Calculated properties

Task: estimate the r²SCAN result for AuGeS (Pmn2$_{1}$).
Answer: imaginary part of the interband dielectric function at 3 eV 17 and imaginary part of the interband dielectric function at 5 eV 6.8

Q: What does SevenNet-l3i5 (machine-learned potential) give for Ti$_{7}$Mo$_{6}$ (R-3m)?
A: The bulk modulus B is 169 GPa.

Task: estimate the r²SCAN result for MgIrPdSn (F-43m).
Answer: 5p orbital population per Sn atom (occupied states) 3.0 and E$_{F}$-referenced center of mass of the occupied Sn 5p partial DOS -4.49 eV

Q: What does mBEEF give for Sn$_{4}$Se$_{7}$S (R3m)?
A: The effective mass of electrons is 0.40 m_0.